Simulation summary

Task: estimate the DFT-r2SCAN result for CaHf4As5 [I4/m].
Answer: unit cell volume 410.4 Å³ and number of atoms in the cell 20

Task: estimate the DFT-r2SCAN result for Li2PbGeCl6 [R3].
Answer: unit cell volume (hexagonal axes) 738.4 Å³ and number of formula units Z 3

Q: What does DFT-r2SCAN give for Mg3Ga2Te4O18 [R32]?
A: The unit cell volume (hexagonal axes, Z = 3) is 902.3 Å³.

Q: What does PET-OMat-S (machine-learned potential) give for Nb3Zn [Pm-3n]?
A: The unit cell volume (Z = 2) is 139.2 Å³.

Q: What does Stillinger-Weber (force field) give for Zn4SSeTe2 [R3m]?
A: The unit cell volume (hexagonal axes) is 598.3 Å³, the number of formula units Z is 3 and the volume per atom is 24.93 Å³.

Q: What does DFT-r2SCAN give for CsCl-type PrMg?
A: The unit cell volume (Z = 1) is 60.32 Å³ and the volume per atom is 30.16 Å³.

Task: estimate the DFT-PBEsol result for CsVF4 [P-62m].
Answer: unit cell volume 311.0 Å³, number of formula units Z 3 and volume per atom 17.28 Å³

Task: estimate the DFT-r2SCAN result for Nb2CoIr5 [Amm2].
Answer: unit cell volume (16 atoms) 232.0 Å³ and volume per atom 14.50 Å³